Simulation summary

At the DFT (r2SCAN) level, NiS (space group #176) shows a hyperbolic spectral bandwidth Δ(ħω) of 0.00 eV and an average interband ε₂ between 800 and 2500 nm of 34.
At the DFT (r2SCAN) level, CaZn6Ga6 (space group #71) shows a hyperbolic spectral bandwidth Δ(ħω) of 0.00 eV and an average interband ε₂ between 800 and 2500 nm of 103.
At the DFT (r2SCAN) level, PtZn5 (space group #65) shows a hyperbolic spectral bandwidth Δ(ħω) of 0.00 eV and an average interband ε₂ between 800 and 2500 nm of 36.
At the r2SCAN+rVV10 level, Sr2CaRh (space group #63) shows a hyperbolic spectral bandwidth Δ(ħω) of 0.00 eV and an average interband ε₂ between 800 and 2500 nm of 26.
According to DFT (r2SCAN), VNiRh6 (space group I4/mmm) has a hyperbolic spectral bandwidth Δ(ħω) of 0.00 eV and an average interband ε₂ between 800 and 2500 nm of 100.
At the DFT (r2SCAN) level, HfAgGa (space group #187) shows a hyperbolic spectral bandwidth Δ(ħω) of 0.00 eV and an average interband ε₂ between 800 and 2500 nm of 23.
According to DFT (r2SCAN), Y4CuSn8 (space group #25) has a hyperbolic spectral bandwidth Δ(ħω) of 0.00 eV and an average interband ε₂ between 800 and 2500 nm of 39.
At the DFT (r2SCAN) level, Pd7AsP2 (space group #139) shows a hyperbolic spectral bandwidth Δ(ħω) of 0.05 eV and an average interband ε₂ between 800 and 2500 nm of 48.
At the DFT (r2SCAN) level, Sr2Pd3Ga (space group #194) shows a hyperbolic spectral bandwidth Δ(ħω) of 0.00 eV and an average interband ε₂ between 800 and 2500 nm of 30.
At the DFT (r2SCAN) level, Ag8In2Ga (space group #12) shows a hyperbolic spectral bandwidth Δ(ħω) of 0.00 eV and an average interband ε₂ between 800 and 2500 nm of 36.
At the DFT (r2SCAN) level, SrLa2Ag2 (space group #63) shows a hyperbolic spectral bandwidth Δ(ħω) of 0.00 eV and an average interband ε₂ between 800 and 2500 nm of 40.
According to DFT (r2SCAN), Sc5In3 (space group #193) has a hyperbolic spectral bandwidth Δ(ħω) of 0.00 eV and an average interband ε₂ between 800 and 2500 nm of 34.